At the r²SCAN level, orthorhombic YAu3Zn2 in Pmmn, No. 59 shows an elastic shear modulus of 27 GPa and an E-modulus of 75 GPa.

At the r²SCAN level, monoclinic GeAs (germanium monoarsenide) in C2/m, No. 12 shows an elastic shear modulus of 17 GPa and an E-modulus of 41 GPa.

At the r²SCAN level, monoclinic Ba2B6O9(OH)4 in P21, No. 4 shows an elastic shear modulus of 42.3 GPa, an E-modulus of 105 GPa, a negative ratio of transverse to axial strain of 0.24, a crystallographic density Dx of 3.69 g/cc, an inverse volume compressibility of 64.9 GPa and a universal anisotropy index (5G_V/GR + KV/KR − 6) of 0.77.

At the r²SCAN level, Sm2Cr2Fe15 in R-3m shows an elastic shear modulus of 69 GPa and an E-modulus of 176 GPa.

According to r²SCAN+rVV10, AgZn2InTe4 in I-42m has an elastic shear modulus of 18.4 GPa, an E-modulus of 49.1 GPa, a negative ratio of transverse to axial strain of 0.33, a crystallographic density Dx of 5.85 g/cc, an inverse volume compressibility of 48.4 GPa and a universal anisotropy index (5G_V/GR + KV/KR − 6) of 0.78.

Experimentally, HoAgTe2 (trigonal, CuScS2 type, P3m1) has a density of 7.8 g/cm³ (X-ray). According to r²SCAN+rVV10, tetragonal HoAgTe2 in P-421m, No. 113 has an elastic shear modulus of 24.2 GPa, an E-modulus of 62.3 GPa, a negative ratio of transverse to axial strain of 0.29, a crystallographic density Dx of 7.62 g/cc, an inverse volume compressibility of 49.1 GPa and a universal anisotropy index (5G_V/GR + KV/KR − 6) of 0.77.

According to r²SCAN, monoclinic Sr2Cu2S3 in C2/m, No. 12 has an elastic shear modulus of 16.5 GPa, an E-modulus of 45.5 GPa, a negative ratio of transverse to axial strain of 0.38, a crystallographic density Dx of 4.60 g/cc, an inverse volume compressibility of 62.0 GPa and a universal anisotropy index (5G_V/GR + KV/KR − 6) of 51.

At the r²SCAN level, rhombohedral CoPdCu3Zn3 in R3m, No. 160 shows an elastic shear modulus of 37 GPa and an E-modulus of 102 GPa.

At the r²SCAN level, hexagonal TiNiC in P-62m, No. 189 shows an elastic shear modulus of 140 GPa, an E-modulus of 358 GPa, a negative ratio of transverse to axial strain of 0.28, a crystallographic density Dx of 6.82 g/cc, an inverse volume compressibility of 272 GPa and a universal anisotropy index (5G_V/GR + KV/KR − 6) of 0.04.

According to r²SCAN+rVV10, Sr5O4 in C2/m has an elastic shear modulus of 45 GPa and an E-modulus of 111 GPa.

According to r²SCAN, tetragonal TiPd6In in P4/mmm, No. 123 has an elastic shear modulus of 66.1 GPa, an E-modulus of 176 GPa, a negative ratio of transverse to axial strain of 0.33, a crystallographic density Dx of 10.8 g/cc, an inverse volume compressibility of 175 GPa and a universal anisotropy index (5G_V/GR + KV/KR − 6) of 0.87.

At the r²SCAN level, Th2Zn17-type Dy2Zn17 shows an elastic shear modulus of 64.1 GPa, an E-modulus of 157 GPa, a negative ratio of transverse to axial strain of 0.23, a crystallographic density Dx of 8.16 g/cc, an inverse volume compressibility of 96.6 GPa and a universal anisotropy index (5G_V/GR + KV/KR − 6) of 0.03.